With r2SCAN+rVV10, we obtain for orthorhombic UAgFrSe3 [Cmcm] an electron density of states mass of 3.3 m_e, an effective density of conduction states at 300 K of 1.5e+20 per cm³, a distance to the next conduction band of its spin of 0.12 eV, a distance to the conduction bottom of the other spin of 1.22 eV, a hole mass of 5.0 m_e and a hole density of states mass of 3.4 m_e.
Calculations on trigonal NpAgCs2I6 [P-3m1] with r2SCAN+rVV10 yield an electron density of states mass of 13 m_e, an effective density of conduction states at 300 K of 1.2e+21 per cm³, a distance to the next conduction band of its spin of 0.01 eV, a distance to the conduction bottom of the other spin of 0.50 eV, a hole mass of 27 m_e and a hole density of states mass of 11 m_e.